1. triclinic C<sub>26</sub>H<sub>36</sub>Cd<sub>2</sub>N<sub>2</sub>S<sub>6</sub> (P-1, #2), (010) slab, 2 H termination above H and, on the other side, H termination above Cd: r2SCAN+rVV10 averaged surface energy E<sub>surf</sub> 0.21 J/m2, filled surface-state position with respect to the VB maximum 0.48 eV, isotropic part of the mean tensile surface stress 0.0 N/m